DFT results

Hf2PdAu6 [C2/m]
functional: r²SCAN
Hf 5d partial density of states at the Fermi level per eV per Hf atom: 0.74
Pd 4d partial density of states at the Fermi level per eV per Pd atom: 0.16
Au 5d partial density of states at the Fermi level per eV per Au atom: 0.086

Hf2NZnZr [Cmcm]
functional: r²SCAN
Hf 5d partial density of states at the Fermi level per eV per Hf atom: 1.02
Zr 4d partial density of states at the Fermi level per eV per Zr atom: 0.72
Zn 3d partial density of states at the Fermi level per eV per Zn atom: 0.035
N 2p partial density of states at the Fermi level per eV per N atom: 0.046

AlMgZn [Pnma]
functional: r²SCAN
Zn 3d partial density of states at the Fermi level per eV per Zn atom: 0.007
Al 3p partial density of states at the Fermi level per eV per Al atom: 0.24

BaLiPt2Sn2 [P-3m1]
functional: r²SCAN
Ba 5d partial density of states at the Fermi level per eV per Ba atom: 0.54
Pt 5d partial density of states at the Fermi level per eV per Pt atom: 0.32
Sn 5s partial density of states at the Fermi level per eV per Sn atom: 0.042
Sn 5p partial density of states at the Fermi level per eV per Sn atom: 0.75